{"compound": "orthorhombic SrNi₆Cu₆", "space_group": "Immm", "method": "r²SCAN", "electronic DOS at the Fermi energy [per eV per atom]": 0.62}
{"compound": "monoclinic Y₆Ge₃TeSe₂", "space_group": "C2/m", "method": "r2SCAN+rVV10", "electronic DOS at the Fermi energy [per eV per atom]": 0.12}
{"compound": "orthorhombic TaMo₅", "space_group": "Cmmm", "method": "r²SCAN", "electronic DOS at the Fermi energy [per eV per atom]": 0.47}
{"compound": "Zr2CAs", "space_group": "P63/mmc", "method": "r²SCAN", "electronic DOS at the Fermi energy [per eV per atom]": 0.52}
{"compound": "orthorhombic Ni₆SiB₂", "space_group": "Immm", "method": "r²SCAN", "electronic DOS at the Fermi energy [per eV per atom]": 0.54}
{"compound": "rhombohedral Mg₂Cu₃Ge", "space_group": "R-3m", "method": "r²SCAN", "electronic DOS at the Fermi energy [per eV per atom]": 0.25}
{"compound": "Sr2RhIr3Sb4", "space_group": "P-4m2", "method": "r²SCAN", "electronic DOS at the Fermi energy [per eV per atom]": 0.42}
{"compound": "hexagonal Ta₂Fe₃Sn", "space_group": "P6₃/mmc", "method": "r²SCAN", "electronic DOS at the Fermi energy [per eV per atom]": 0.71}
{"compound": "tetragonal Rb₂PuO₅", "space_group": "P4/mmm", "method": "r²SCAN", "electronic DOS at the Fermi energy [per eV per atom]": 0.41}
{"compound": "monoclinic PdAg₄Au₃", "space_group": "C2/m", "method": "r²SCAN", "electronic DOS at the Fermi energy [per eV per atom]": 0.29}
{"compound": "Ce3AlCrS7", "space_group": "P63", "method": "r²SCAN", "electronic DOS at the Fermi energy [per eV per atom]": 0.10}
{"compound": "monoclinic Sc₂Zr₄C₃S₃", "space_group": "C2/c", "method": "r²SCAN", "electronic DOS at the Fermi energy [per eV per atom]": 0.37}